At the r²SCAN+rVV10 with HSE06 band edges level, Br on Se's site in TeSe2 in R-3m (in the growth that favours it most) shows an energy of defect formation with the Fermi level at the gap centre of 0.36 eV.
At the HSE06 with spin–orbit coupling level, free carriers (electrons) in Cu2 Ge1 S4 Sr1 in #154 shows a S (300 K, doping 1e+18 cm⁻³) of -506 μV K⁻¹, a S (300 K, doping 1e+19 cm⁻³) of -310 μV K⁻¹, a S (300 K, doping 1e+20 cm⁻³) of -138 μV K⁻¹ and a S (300 K, doping 1e+21 cm⁻³) of -35 μV K⁻¹.
According to PET-MAD-S 1.6 (machine-learned potential), Li3 S4 Ta1 in #215 (remark: without LO-TO splitting) has a highest optical phonon frequency at Γ of 450 1/cm.
At the DFT-PBEsol level, Cu2 Se2 Sr1 in #164 shows a V/N of 20.3 Å^3/atom.
At the r²SCAN+U with the gap of HSE06, with independent particles level, nickel tellurite in #62 (gap: HSE06, wavelength: 281, period: 113, width: 34, height: 170) shows an index of refraction of the film at 281 nm of 2.78 and a 281 nm k value of the film of 0.27.
According to r²SCAN+rVV10, the B4 H16 U1 (100) surface in #63 (2 H termination above H, B, H (out of 3 H) and 2 H) has a local moment on the uranium atoms nearest the surface of 1.58 μB.
According to r²SCAN with HSE06 band edges, InGaP2(001) with a Co overlayer (remark: this method failed a lab check: a barrier's change between two contacts on one III–V crystal; this method failed a lab check: a barrier's change between two nitrides or other such compounds on Si or Ge) has an n-type SBH of 0.79 eV and a p-type SBH of 0.94 eV.
According to r²SCAN with HSE06's shift, amorphous Ge10Te90 (remark: a learned potential made the glass; this method failed a lab check: Tauc gap, between like materials) has a calculated E_Tauc of 0.588 eV.